Simulation summary

r²SCAN gives the B 1s core level of BaZr(BO3)2 (R-3) (reference: ZrB2, in space group 191) a VBM-referenced binding energy (BE) of 189.01 eV, a XPS chemical shift of 1.11 eV, an initial-state term of the binding energy shift ΔEB of -1.71 eV and a screening contribution to the core-level shift of 2.82 eV.

HSE gives the S 2p3/2 level in monoclinic AgCdInS3 (silver cadmium indium sulfide) (Cm) a VBM-referenced binding energy (BE) of 160.80 eV.

HSE gives the Se 3d5/2 level in epsilon-InSe a VBM-referenced binding energy (BE) of 53.10 eV.

r²SCAN gives the Sr 3d level in tetragonal ordered Ba0.25Sr0.75TiO3 (I4mm) (reference: strontium, in space group 225) a VBM-referenced binding energy (BE) of 131.49 eV, a XPS chemical shift of -2.71 eV, an initial-state term of the binding energy shift ΔEB of -4.25 eV and a screening contribution to the core-level shift of 1.54 eV.

r²SCAN gives the O 1s level in triclinic Gd4Zr3O12 (gadolinium zirconium oxide) (P-1) (reference: IrO2, in space group 136) a VBM-referenced binding energy (BE) of 527.58 eV, a XPS chemical shift of -2.42 eV, an initial-state term of the binding energy shift ΔEB of -3.87 eV and a screening contribution to the core-level shift of 1.45 eV.

r²SCAN gives the Sb 3d level in AlSb (aluminum antimonide) (reference: antimony, in space group 166) a VBM-referenced binding energy (BE) of 527.35 eV, a XPS chemical shift of -0.85 eV, an initial-state term of the binding energy shift ΔEB of -1.41 eV and a screening contribution to the core-level shift of 0.56 eV.

HSE gives the Ag 3d5/2 level in tetragonal Ag2MgSnS4 (silver magnesium tin sulfide) (I-4) a VBM-referenced binding energy (BE) of 364.69 eV.

r²SCAN+U gives the Ba 3d5/2 level in orthorhombic Ba4MnRuO8 (barium manganese ruthenium oxide) (Cmmm) a VBM-referenced binding energy (BE) of 777.64 eV.